Calculated properties

## Ti8N5 in P-4m2
r²SCAN results
remark: metallic, and in good metals electrons carry most of the heat
bulk-to-shear modulus ratio: 2.10
longitudinal sound velocity: 8.47 km/s
transverse speed of sound: 4.57 km/s
mean sound velocity v_m: 5.10 km/s
Debye temperature T_D: 672 K
κ_L,min: 1.9 W/m-K

## AsBi3Se2 in C2/c, #15, (010) surface plane, 6.9-Å-thick slab
GGA-PBEsol results
electron work function: 4.29 eV

## Ba2Se4Ti in P2_1/m, #11, hole transport
r²SCAN with spin–orbit coupling results
thermopower S with 1e+18 carriers/cm³ at 600 K: 697 μV K⁻¹
thermopower S with 1e+19 carriers/cm³ at 600 K: 499 μV K⁻¹
thermopower S with 1e+20 carriers/cm³ at 600 K: 301 μV K⁻¹
thermopower S with 1e+21 carriers/cm³ at 600 K: 106 μV K⁻¹

## AgAs2Pr in Pnma, #62
r²SCAN results
second-order elastic constant C11: 115 GPa
second-order elastic constant C12: 52.9 GPa
second-order elastic constant C13: 49.6 GPa
second-order elastic constant C22: 151 GPa
second-order elastic constant C23: 56.3 GPa
second-order elastic constant C33: 139 GPa

## CaCu2Si2 in I4/mmm, at 16 GPa
v2-sregTM results
electronic density of states near the Fermi level (within about 0.2 eV): 0.283 states/eV per atom

## AsGaO2S in P4mm, #99
AFQMC results
cohesive energy: 3.940 eV atom⁻¹

## bixbyite yttria, F replacing O (F_O)
r²SCAN results
transition level (+/-) above E_v: 4.32 eV

## BaSeSrTe in R3m, #160
HSE06+D3 results
computed min. direct gap: 2.88 eV
computed E_gap with SO coupling: 2.05 eV
ρ: 5.13 g/cc
decomposition energy (negative if stable): 35 meV per atom

## Fe2PdPt8 in C2/m, #12
r²SCAN results
Bader volume averaged over Fe sites: 9.4 Å³
Bader volume averaged over Pd sites: 14.0 Å³
Bader volume averaged over Pt sites: 16.3 Å³

## scheelite-type PWO in I4_1/a, #88, initial space group C2/c
GGA-PBEsol results
softest optical mode frequency at q = 0 (negative if unstable): 53.00 cm⁻¹
ε_∞ (isotropic average): 5.051
long-wavelength index of refraction (isotropic average): 2.247
extraordinary minus ordinary refractive index: -0.071
experiment: electronic permittivity 4.3 (single crystal, in the basal plane, 293 K, infrared reflectivity oscillator fit), refractive index 2.2 (stolzite, at 589 nm, natural mineral), size of the birefringence 0.08 (stolzite, at 589 nm)

## C (carbon) in Fd-3m, #227, substitutional Mg neighboring the C self-interstitial (Mg_C–C_i)
HSE results
remark: shallow levels aren't counted
lowest stable charge state: -2 e

## FO4PTi in C2/c, #15
r²SCAN results
remark: without LO-TO splitting
highest phonon wavenumber at q = 0 (without LO–TO splitting): 1148 cm⁻¹

## C5H5N3O in P-1, #2, under 4 GPa
HSE06+D3(BJ) results
computed bandgap: 3.35 eV

## BaCu2S4Ti in I222, #23
r²SCAN shifted to the HSE06 gap results
refractive index n_a at 589 nm: 2.87
refractive index n_b at 589 nm: 2.90
c-axis refractive index at 589 nm: 2.87

## NbS2 (niobium disulphide) in P6_3/mmc, #194
rVV10 results
formation enthalpy: -1.16 eV atom⁻¹
experiment: NbS2 (phase not stated): formation enthalpy -356 kJ/mol, or -1.23 eV/atom (298.15 K)

## PdRhTa in I4mm, #107
r²SCAN results
mean net atomic charge of Ta from Bader analysis: 1.54 e
mean net atomic charge of Rh from Bader analysis: -0.82 e
mean net atomic charge of Pd from Bader analysis: -0.72 e